First-principles data

cubic CsF(110) on rhombohedral RbErS<sub>2</sub>(10-14), fit 2
functional: r²SCAN+rVV10
work of separation: 0.493 J/m²
shortest distance across: 2.17 Å
interface dipole: -1.90 eV

bct In(001) on cubic SrO(100)
functional: r²SCAN+rVV10
remark: this method failed a lab check: work of separation
work of separation: 0.632 J/m²

tetragonal TaO<sub>2</sub>(110) on tetragonal GeO<sub>2</sub>(100)
functional: r²SCAN+rVV10
remark: this method failed a lab check: work of separation
work of separation: 1.55 J/m²

tetragonal NaMgAs(001) on tetragonal LaOCl(001)
functional: r²SCAN+rVV10
work of separation: 0.231 J/m²
shortest distance across: 2.85 Å
interface dipole: -0.120 eV